First-principles data

With GFN1-xTB (tight binding), we obtain for In2Ga2AlAs5 (space group R3m) a volume of the conventional unit cell (hexagonal axes, 30 atoms) of 733.9 Å³ and a volume per atom of 24.46 Å³.
Calculations on SrMgSn2Al (space group I-4m2) with r²SCAN+SOC yield a unit cell volume of 271.1 Å³ and a number of formula units Z of 2.
Calculations on the titanium indium selenide Ti$_{3}$In$_{2}$Se$_{6}$ (space group C2/m) with MACE-MPA-0 (machine-learned potential) yield a unit cell volume of 523.7 Å³, a number of formula units Z of 2 and a volume per atom of 23.80 Å³.
Calculations on Au$_{5}$Cu intermetallic (space group Pmmm) with hybrid DFT (HSE06) yield a volume of the conventional unit cell (Z = 1) of 100.0 Å³ and a volume per atom of 16.67 Å³.
Calculations on the manganese iron silicide Mn$_{3}$Fe$_{8}$Si$_{5}$ (space group Pm$\bar{3}$m) with DFT (r2SCAN) yield a cell volume of 168.9 Å³ and a number of atoms in the cell of 16.
With DFT (r2SCAN), we obtain for CaMgZn$_{4}$ intermetallic (space group F$\bar{4}$3m) a unit cell volume (24 atoms) of 429.1 Å³.
With PET-OMat-S (machine-learned potential), we obtain for Hg2 Mg1 S1 Se2 (space group P3m1) a unit cell volume (Z = 1) of 134.8 Å³.
Calculations on Ba2SrAl2SnO9 (space group P-3m1) with MACE-MPA-0 (machine-learned potential) yield a cell volume V (Z = 1) of 191.9 Å³.
With DFT (r2SCAN), we obtain for the niobium zinc carbide Nb$_{2}$ZnC (space group P6$_{3}$/mmc) a volume of the unit cell (8 atoms) of 116.2 Å³.
With DFT (r2SCAN), we obtain for the magnesium aluminum boride Mg$_{2}$AlB$_{6}$ (space group P6/mmm) a conventional cell volume of 81.45 Å³ and a number of atoms in the cell of 9.
With DFT (PBEsol), we obtain for the chromium iron boride CrFeB$_{2}$ (space group Amm2) a volume of the conventional unit cell (8 atoms) of 64.17 Å³.
Calculations on Ir1 La1 P1 Si1 (space group P4/nmm) with DFT (r2SCAN) yield a unit cell volume (Z = 2) of 160.2 Å³.